crystal  space group  functional  figure of merit zT at 900 K and optimal electron doping, with κl scaled from its 300 K value
O₁₂TeY₆  R3̄  derived from AMSET without the carriers' screening of phonons (r2SCAN's bands fitted to HSE06's, with spin-orbit coupling), and from the phonons' Boltzmann equation (r2SCAN)  0.0467
rock-salt InN  Fm3̄m  derived from AMSET without the carriers' screening of phonons (r2SCAN's bands fitted to HSE06's, with spin-orbit coupling), and from the phonons' Boltzmann equation (r2SCAN)  0.086